First-principles data

[SevenNet-l3i5 (machine-learned potential)] AgCNO (#6) (remark: doubtful: it includes the strain energy of another functional's geometry): energy relative to the Cmcm order = 64.25 meV/atom